{"compound": "Ga2B3P5O20", "space_group": "C2", "method": "DFT-r2SCAN", "volume of the unit cell (Z = 2) [Å³]": 726.6}
{"compound": "La₃Pd₄Zn₄", "space_group": "Immm", "method": "DFT-r2SCAN", "unit-cell volume (22 atoms) [Å³]": 450.3}
{"compound": "ZrTi₅S₈", "space_group": "Cmmm", "method": "GFN1-xTB (tight binding)", "unit cell volume [Å³]": 483.7, "number of formula units Z": 2}
{"compound": "Sr₂NiO₄", "space_group": "Fd-3m", "method": "DFT-r2SCAN", "conventional cell volume [Å³]": 857.9, "number of formula units Z": 8, "volume per atom [Å³]": 15.32}
{"compound": "Ga₂GeSe₅", "space_group": "Cmcm", "method": "DFT-r2SCAN", "unit cell volume (32 atoms) [Å³]": 888.1}
{"compound": "In4AlAsSb4", "space_group": "Cm", "method": "DFT-r2SCAN", "cell volume V [Å³]": 653.7, "number of formula units Z": 2}
{"compound": "In₇P₆As", "space_group": "Imm2", "method": "PET-OMat-S (machine-learned potential)", "unit cell volume (28 atoms) [Å³]": 752.6}
{"compound": "AgBiP₂S₆", "space_group": "P-1", "method": "DFT-r2SCAN", "volume of the unit cell (20 atoms) [Å³]": 461.4}
{"compound": "ThCu2", "space_group": "P6/mmm", "method": "r2SCAN+rVV10", "cell volume V [Å³]": 56.71, "number of atoms in the cell": 3}
{"compound": "LuTi₃H₈", "space_group": "Pm-3m", "method": "DFT-PBEsol", "unit cell volume [Å³]": 92.41, "number of atoms in the cell": 12, "volume per atom [Å³]": 7.700}
{"compound": "AlSn₄Sb₅", "space_group": "R3m", "method": "r2SCAN+rVV10", "volume of the conventional unit cell (hexagonal axes, 30 atoms) [Å³]": 1132, "volume per atom [Å³]": 37.72}
{"compound": "Sb₄Te₂S", "space_group": "R-3m", "method": "r2SCAN+rVV10", "cell volume V (hexagonal axes) [Å³]": 638.6, "number of atoms in the cell": 21}
{"compound": "Hf7N8", "space_group": "P-1", "method": "DFT-r2SCAN", "volume of the conventional unit cell (Z = 1) [Å³]": 182.4}
{"compound": "ThTc2Si2", "space_group": "I4/mmm", "method": "DFT-r2SCAN", "cell volume V (10 atoms) [Å³]": 177.9}
{"compound": "Pd", "space_group": "Fm-3m", "method": "DFT-PBEsol", "cell volume [Å³]": 58.06, "number of atoms in the cell": 4}
{"compound": "TaAl₆", "space_group": "C2/m", "method": "DFT-PBEsol", "volume of the unit cell (14 atoms) [Å³]": 228.8, "volume per atom [Å³]": 16.34}